{"formula": "L12 Pt3In", "case": "ε_[110] = +1.6%, uniaxial", "xc": "r2SCAN", "calculated energy band gap [eV]": 0.0, "experimental value": "unstrained Pt3In (Cu3Au type, Pm-3m): band gap 0 eV (a metal, no gap)"}
{"formula": "Sb/AlGaSb2(001) stack", "xc": "r²SCAN with HSE06 band edges", "remark": "this method failed a lab check: a barrier's change between two contacts on one III–V crystal; this method failed a lab check: a barrier's change between two nitrides or other such compounds on Si or Ge", "electron injection barrier [eV]": 0.46, "hole injection barrier [eV]": 0.39}
{"formula": "trigonal SrTaSbO6", "sg": "P-31c, #163", "xc": "r2SCAN", "isotropic average of the static dielectric tensor": 12.1, "mean polar optical phonon energy [meV]": 62, "mean phonon energy [meV]": 45}
{"formula": "Cu4Hg8Ga3NbS16", "sg": "I-4", "xc": "r2SCAN", "mean atomic volume [Å3/atom]": 22}